First-principles data

Meep, on r²SCAN predicts that 3R-calcium disilicide (space group R-3m, #166) (gap: HSE06) has a two-pitch best-focus delta of the mask of 13.5 nm and a contrast of the reticle's dense line/space pattern of 92.2 %.
Meep, on r²SCAN gives Ga2Mn (space group P4/mmm, #123) (gap: HSE06) a two-pitch best-focus delta of the mask of 10.2 nm and a contrast of the reticle's dense line/space pattern of 91.9 %.